Crystal	Symmetry	Functional	Remark	Maximum zone-center phonon frequency (no LO-TO splitting) [1/cm]	measured
monoclinic GaSe	C2/m	r²SCAN+rVV10	without LO-TO splitting	313	GaSe (ε, P-6m2): highest zone-centre phonon 308 cm⁻¹ (298 K, A1' mode, Raman)
monoclinic S₈SnTi₂Zr	C2/m	GFN1-xTB (tight binding)	without LO-TO splitting	369	-